DFT results

Calculations on 1T-HfSe2 (space group P-3m1, trigonal) with G0W0@r2SCAN yield a computed Eg (G0W0) of 1.32 eV. Experiment gives it a band gap of 1.13 eV (CdI2 type, indirect, optical absorption).